First-principles data

Ba₃SbI₃ (space group Pmmm, #47) by an optimally tuned hybrid (PBE-based, with a spin-orbit correction) → computed energy difference ΔEg between the smallest direct and fundamental band gaps using the optimally tuned (OT) hybrid 0.08 eV
Ga₂BaGeSe₆ (space group P1, #1) by an optimally tuned hybrid (PBE-based, with a spin-orbit correction) → computed energy difference ΔEg between the smallest direct and fundamental band gaps using the optimally tuned (OT) hybrid 0.18 eV
CuPO₂F₂ (space group Cmcm, #63) by an optimally tuned hybrid (PBE-based, with a spin-orbit correction) → computed energy difference ΔEg between the smallest direct and fundamental band gaps using the optimally tuned (OT) hybrid 0.12 eV
Sb₂SiO₅ (space group C2/c, #15) by an optimally tuned hybrid (PBE-based, with a spin-orbit correction) → computed energy difference ΔEg between the smallest direct and fundamental band gaps using the optimally tuned (OT) hybrid 0.19 eV